Pt₃Li₂SN₈ [R3̄m] was studied in r2SCAN meta-GGA, where its unit cell volume (hexagonal axes) equals 455.2 Å³, its number of formula units Z equals 3 and its volume per atom equals 10.84 Å³.
BAl₄As₄Sb [Imm2] was studied in PET-OMAD-S (machine-learned potential), where its unit cell volume equals 439.8 Å³, its number of formula units Z equals 2 and its volume per atom equals 21.99 Å³.